- AuSc₃O₆ in P1̄, No. 2: r2SCAN O a-axis RMS displacement at 298 K 0.075 angstrom, u_rms(O) along b at 298 K 0.070 angstrom, √⟨u_c²⟩ of O at 298 K 0.078 angstrom